Computed values

Within r2SCAN+rVV10, ordered Rb<sub>0.5</sub>Li<sub>0.5</sub>BeCl<sub>3</sub> in R-3, no. 148 is found to have an ab-plane hole mass of 8.3 mₑ and a c-axis hole effective mass of 25 mₑ.
Within r²SCAN, Bi<sub>2</sub>O<sub>2</sub>S in Pnnm, no. 58 is found to have a c-axis hole effective mass of 0.48 mₑ, an effective hole mass parallel to a of 1.3 mₑ and a b-axis hole mass m<sub>h</sub>,b of 30 mₑ.
Within r2SCAN+rVV10, C<sub>11</sub>H<sub>13</sub>CuNO<sub>6</sub> in P2<sub>1</sub>, no. 4 is found to have a hole eff. mass (27° from [101]) of 12 mₑ, a hole eff. mass (10° from [10−1]) of 23 mₑ and a b-axis hole mass m<sub>h</sub>,b of 26 mₑ.
Within r²SCAN, Ni2In-type SrH<sub>2</sub> is found to have an ab-plane hole mass of 0.25 mₑ and a c-axis hole effective mass of 3.3 mₑ.
Within r²SCAN, LiAcCd<sub>2</sub>O<sub>4</sub> in Cmcm, no. 63 is found to have a c-axis hole effective mass of 0.75 mₑ, an effective hole mass parallel to a of 3.1 mₑ and a b-axis hole mass m<sub>h</sub>,b of 27 mₑ.
CsNpSe<sub>2</sub>F in P2<sub>1</sub>/m, no. 11 was studied in r2SCAN+rVV10, where its b-axis hole mass m<sub>h</sub>,b equals 1.3 mₑ, its effective mass of holes at 9° to the a-axis equals 12 mₑ and its hole mass 9° off the ab-plane normal equals 28 mₑ.
LiFePuO<sub>6</sub> in P4<sub>2</sub>nm, no. 102 was studied in r²SCAN, where its ab-plane hole mass equals 16 mₑ and its c-axis hole effective mass equals 16 mₑ.
ThHTeBr in R3m, no. 160 was studied in r2SCAN+rVV10, where its ab-plane hole mass equals 0.82 mₑ and its c-axis hole effective mass equals 2.9 mₑ.
TiP2O7 in C2/c was studied in r²SCAN, where its hole eff. mass (7° from [10−1]) equals 4.5 mₑ, its b-axis hole mass m<sub>h</sub>,b equals 4.8 mₑ and its hole eff. mass (11° from [101]) equals 11 mₑ.
C13H13AgN4O4S in P-1, no. 2 was studied in r2SCAN+rVV10, where its m<sub>h</sub> at 11° to the (100) plane normal equals 8.6 mₑ, its hole mass 22° off the c-axis equals 17 mₑ and its hole effective mass at 22° from the b axis equals 29 mₑ.
BaCd2Ti2O7 in Imm2 was studied in r²SCAN, where its effective hole mass parallel to a equals 1.8 mₑ and its b-axis hole mass m<sub>h</sub>,b equals 41 mₑ.
Within r2SCAN+rVV10, Ba2Sr2Bi2O in I4/mmm is found to have an ab-plane hole mass of 0.19 mₑ and a c-axis hole effective mass of 4.1 mₑ.